Ge<sub>7</sub>Si<sub>3</sub> [R3m] (under biaxial strain of +0.8% in the (11-20) plane) was studied in HSE06 hybrid DFT, where its volume equals 22.3 Å³/atom.
CsCaPSe4 [P21/m] was studied in r2SCAN+rVV10, where its volume equals 30.3 Å³/atom.
Hg2Ge2AsP3 [C2] was studied in HSE06 hybrid DFT, where its volume equals 23.1 Å³/atom.
Within r2SCAN+rVV10, RbHoGeS3 [P2_1/m, #11] is found to have a volume of 27.3 Å³/atom.